{"formula": "CeTi2O6", "sg": "C2/c", "xc": "r²SCAN", "average on-site harmonic force constant for cerium [N/m]": 204, "average on-site harmonic force constant for titanium [N/m]": 327, "average on-site harmonic force constant for oxygen [N/m]": 187}